{"formula": "Al2CO", "sg": "P-4m2", "xc": "DFT (PBEsol)", "frequency of the lowest Γ-point optical mode (negative values denote imaginary frequencies) [1/cm]": 300.2, "κ_l,avg (300 K) [W/(m K)]": 54.34, "phonon thermal conductivity perpendicular to the c-axis at room temperature [W/(m K)]": 61.27, "c-axis κ_lat at room temperature [W/(m K)]": 40.47, "mean phonon thermal conductivity κ_ph at room temperature, excluding phonon-isotope scattering [W/(m K)]": 54.44}
{"formula": "Ag2HgSiSe3Te", "sg": "#8", "case": "+0.75% isotropic strain within the (001) plane", "xc": "DFT (r2SCAN)", "frequency of the lowest Γ-point optical mode (negative values denote imaginary frequencies) [1/cm]": 11.12}
{"formula": "PdSnSb2", "sg": "#65", "xc": "HISS", "frequency of the lowest Γ-point optical mode (negative values denote imaginary frequencies) [1/cm]": 37.82}
{"formula": "Pd4CuGaAs", "sg": "#123", "xc": "hybrid DFT (HSE06)", "frequency of the lowest Γ-point optical mode (negative values denote imaginary frequencies) [1/cm]": 86.91}
{"formula": "wurtzite CdS", "sg": "P63mc", "case": "+2.25% shear strain between [0001] and [1-100]", "xc": "DFT (r2SCAN)", "frequency of the lowest Γ-point optical mode (negative values denote imaginary frequencies) [1/cm]": 41.96, "κ_l,avg (300 K) [W/(m K)]": 13.39, "phonon thermal conductivity perpendicular to the c-axis at room temperature [W/(m K)]": 13.23, "c-axis κ_lat at room temperature [W/(m K)]": 13.72, "mean phonon thermal conductivity κ_ph at room temperature, excluding phonon-isotope scattering [W/(m K)]": 14.05, "observed": "unstrained CdS (greenockite, P63mc): thermal conductivity = 14 W/(m K) (in the basal plane); unstrained CdS (hexagonal, P63mc): thermal conductivity = 15.9 W/(m K) (single crystal, 298 K); unstrained CdS (wurtzite, P63mc): thermal conductivity = 0.2 W/(cm K) (along c)"}
{"formula": "In6N3PAs2", "sg": "#157", "xc": "DFT (PBEsol)", "frequency of the lowest Γ-point optical mode (negative values denote imaginary frequencies) [1/cm]": 50.26}
{"formula": "BaIr2Ni", "sg": "#160", "xc": "MACE-MPA-0 (machine-learned potential)", "frequency of the lowest Γ-point optical mode (negative values denote imaginary frequencies) [1/cm]": 36.93}
{"formula": "TiPt2Se5Te", "sg": "#8", "case": "at a pressure of 6 GPa", "xc": "rVV10", "frequency of the lowest Γ-point optical mode (negative values denote imaginary frequencies) [1/cm]": 53.06}
{"formula": "Cs2CdS2", "sg": "#72", "xc": "DFT (r2SCAN)", "frequency of the lowest Γ-point optical mode (negative values denote imaginary frequencies) [1/cm]": 42.09, "relative permittivity ε_r (electronic contribution, averaged over directions)": 3.763, "long-wavelength refractive index n_∞ averaged over polarisation directions": 1.940}
{"formula": "NbCr2C2N", "sg": "Amm2", "case": "on the lattice of NbW2C2N", "xc": "DFT (r2SCAN)", "frequency of the lowest Γ-point optical mode (negative values denote imaginary frequencies) [1/cm]": 160.1}
{"formula": "NaPN2", "sg": "#122", "case": "fixed CuPN2 cell", "xc": "GAM", "frequency of the lowest Γ-point optical mode (negative values denote imaginary frequencies) [1/cm]": 205.8, "relative permittivity ε_r (electronic contribution, averaged over directions)": 3.835, "long-wavelength refractive index n_∞ averaged over polarisation directions": 1.958, "n_e − n_o": 0.085}
{"formula": "K3WO3F3", "sg": "#146", "xc": "CHGNet 0.3.0 (machine-learned potential)", "frequency of the lowest Γ-point optical mode (negative values denote imaginary frequencies) [1/cm]": 63.72}
{"formula": "TlBiSe2", "sg": "#160", "xc": "hybrid DFT (HSE06)", "frequency of the lowest Γ-point optical mode (negative values denote imaginary frequencies) [1/cm]": 37.80}
{"formula": "Y3Tl", "sg": "Pm-3m", "case": "+1.5% biaxial strain in the (111) plane", "xc": "hybrid DFT (HSE06)", "frequency of the lowest Γ-point optical mode (negative values denote imaginary frequencies) [1/cm]": 73.46}
{"formula": "Sb2Al3PAs4", "sg": "#44", "xc": "PET-OMat-S (machine-learned potential)", "frequency of the lowest Γ-point optical mode (negative values denote imaginary frequencies) [1/cm]": -67.04}
{"formula": "Ga5N2PAs2", "sg": "#160", "xc": "DFT (r2SCAN)", "frequency of the lowest Γ-point optical mode (negative values denote imaginary frequencies) [1/cm]": 52.95}